- EuVO4 [I41/amd]: AM05 total magnetic moment per formula unit 6.0 μB
- orthorhombic CsLiBrCl [Cmcm]: r2SCAN+rVV10 magnetic moment 0.00 μB/formula unit
- hexagonal FeTe (iron telluride) [P63/mmc]: r2SCAN+SOC (remark: other calculations of this phase find no net moment) net moment 2.79 μB/formula unit
- monoclinic Y3Pd7Au2 [P2/m]: r2SCAN+rVV10 net moment 0.00 μB/formula unit
- rhombohedral NiAl2Se4 [R-3m]: r2SCAN+rVV10 magnetic moment per formula unit 0.00 μB
- tetragonal CsLaTi2O6 [P4/mmm]: r2SCAN total magnetic moment per formula unit 0.00 μB
- monoclinic CuFe2HfC2O4F12 [C2/c]: r2SCAN+rVV10 (remark: the magnetic order is undecided) magnetic moment 4.00 μB/formula unit
- tetragonal CaZnSbF [P4/nmm]: r2SCAN magnetic moment per formula unit 0.00 μB
- monoclinic Cr3Se2S2 [C2/m]: r2SCAN magnetic moment per formula unit 10.00 μB
- Cr2TeO6 [P42/mnm]: r2SCAN+U net magnetisation per formula unit 0.00 μ_B
- cubic TiCo [Pm-3m]: PBE net magnetic moment 0.80 μB per formula unit
- rhombohedral AgRhF6 [R-3]: r2SCAN+rVV10 (remark: the magnetic order is undecided) net magnetic moment 2.0 μB per formula unit
- UOCl2 [Pbam]: r2SCAN+U net magnetic moment 2.0 μB/formula unit
- cubic LiFe4N4 [P-43m]: r2SCAN total magnetic moment per formula unit 0.00 μB
- WO2Cl2 [Pmc21]: r2SCAN+D4 magnetic moment 0.00 μB per formula unit
- tetragonal LiEu2Sn7 [P-4m2]: PBE+U magnetic moment 0.00 μB/formula unit
- InAlP2 [P-4m2]: r2SCAN net magnetic moment 0.00 μB/formula unit
- trigonal MgTiPd2Al2 [P-3m1]: r2SCAN magnetic moment per formula unit 0.00 μB
- tetragonal TiAu6Zn [P4/mmm]: PBEsol net moment per formula unit 0.00 μB
- HfP2O7 [P21/c]: HSEsol net moment per formula unit 0.00 μB
- monoclinic Ca4Ni3C5 [C2/m]: r2SCAN magnetic moment per formula unit 0.00 μB
- rhombohedral Li2SnTeO6 [R3]: r2SCAN+rVV10 magnetic moment 0.00 μB/formula unit
- monoclinic Ca2FePtO6 [P21/c]: r2SCAN+U magnetic moment 0.00 μB per formula unit
- hexagonal W2MoC3 [P-62m]: r2SCAN total spin moment per formula unit 0.00 μB